First-principles data

| crystal | space group | method | remark | result |
|---|---|---|---|---|
| RbMgBO3 | P63/mmc, no. 194 | MACE-MPA-0 (machine-learned potential) | - | volume of the conventional unit cell (12 atoms) 144.6 Å³; volume per atom 12.05 Å³ |
| V3Te | Pm-3n, no. 223 | PET-OMat-S (machine-learned potential) | - | cell volume 118.2 Å³; number of atoms in the cell 8; volume per atom 14.78 Å³ |
| MoFeB2 | Pnma | SevenNet-l3i5 (machine-learned potential) | - | cell volume (16 atoms) 149.6 Å³; volume per atom 9.348 Å³ |
| Pd2AuIn | P4/mmm | MACE-MPA-0 (machine-learned potential) | - | volume of the unit cell 68.61 Å³; number of formula units Z 1 |
| Mg6AlGa | P4/mmm, no. 123 | r²SCAN | - | unit-cell volume 162.3 Å³; number of atoms in the cell 8; volume per atom 20.29 Å³ |
| RuAg2SOF4 | Cm, no. 8 | LDA | doubtful: it relaxed to a cell whose proportions differ from the given one's by over 8% | volume of the conventional unit cell 232.6 Å³; number of formula units Z 2 |
| Cu3Si2Bi3 | P1, no. 1 | r²SCAN+rVV10 | - | unit cell volume 1740 Å³; number of formula units Z 10 |
| Mg4Te3Se | Amm2, no. 38 | PBEsol | - | unit cell volume (16 atoms) 524.1 Å³ |
| PtPdSn4 | P4/mmm | r²SCAN | - | unit-cell volume (6 atoms) 136.7 Å³ |
| LiBa2AgBr6 | R3, no. 146 | PBEsol | - | cell volume (hexagonal axes, 30 atoms) 914.7 Å³; volume per atom 30.49 Å³ |
| Ba2NCl | R-3m, no. 166 | vdW-DF2 | - | unit cell volume (hexagonal axes) 354.2 Å³; number of atoms in the cell 12; volume per atom 29.52 Å³ |
| Sb3Se4 | C2/m, no. 12 | r²SCAN+rVV10 | - | cell volume 386.8 Å³; number of atoms in the cell 14 |
| CaBi2O4 | C2/m, no. 12 | MACE-MPA-0+D3(BJ) (machine-learned potential) | - | unit cell volume (Z = 2) 241.7 Å³; volume per atom 17.26 Å³ |
| CuHf4N3 | R-3m, no. 166 | r²SCAN | - | volume of the conventional unit cell (hexagonal axes) 316.1 Å³; number of atoms in the cell 24; volume per atom 13.17 Å³ |
| Ga5AsSb4 | I-4 | PBEsol | - | unit cell volume (20 atoms) 545.9 Å³; volume per atom 27.29 Å³ |
| Mg3Au | P63/mmc, no. 194 | r²SCAN | - | cell volume 160.2 Å³; number of atoms in the cell 8 |
| Zn7Se5Te2 | R3m, no. 160 | r²SCAN | - | cell volume V (hexagonal axes) 1023 Å³; number of formula units Z 3 |
| YVO4 | I41/amd | RPBE | - | unit-cell volume 336.0 Å³; number of atoms in the cell 24; volume per atom 14.00 Å³ |
| Sc2GaN3 | Immm, no. 71 | PET-OMat-S (machine-learned potential) | - | unit cell volume (12 atoms) 132.4 Å³ |
| AgAuBr2F3 | P-1, no. 2 | r²SCAN | - | cell volume (Z = 1) 151.1 Å³ |
| HgNiO3 | R-3c, no. 167 | r²SCAN | - | cell volume (hexagonal axes, Z = 6) 311.7 Å³ |
| scheelite lutetium vanadate | - | r²SCAN | - | cell volume (Z = 4) 273.1 Å³; volume per atom 11.38 Å³ |
| niobium(III) iodide | C2/m, no. 12 | r²SCAN+rVV10 | - | volume of the unit cell (16 atoms) 582.9 Å³ |
| gallium orthoniobate | I-4, no. 82 | PBEsol | - | cell volume V (12 atoms) 299.6 Å³; volume per atom 24.97 Å³ |
| Cs2ScVF6 | I4/mmm, no. 139 | r²SCAN+U | - | unit cell volume 378.4 Å³; number of atoms in the cell 20 |
| MgIn2 | I4/mmm, no. 139 | HSE06 | - | unit cell volume 146.2 Å³; number of atoms in the cell 6 |
| MnNi2Ir | I-4m2 | r²SCAN | - | volume of the conventional unit cell 96.72 Å³; number of formula units Z 2 |
| CsPdO6Cl | P312, no. 149 | r²SCAN | - | unit-cell volume 139.0 Å³; number of formula units Z 1 |
| aluminum(III) oxide | R-3, no. 148 | r²SCAN | - | cell volume (hexagonal axes) 526.2 Å³; number of formula units Z 12 |
| K3BrI2 | P-3m1 | PBE | - | conventional cell volume (6 atoms) 257.0 Å³ |
| Hf2ZrO6 | P-3m1, no. 164 | PBEsol | - | conventional cell volume 95.78 Å³; number of formula units Z 1; volume per atom 10.64 Å³ |
| U3Si2B2 | I4/mmm, no. 139 | MACE-MPA-0 (machine-learned potential) | - | unit-cell volume 232.9 Å³; number of atoms in the cell 14 |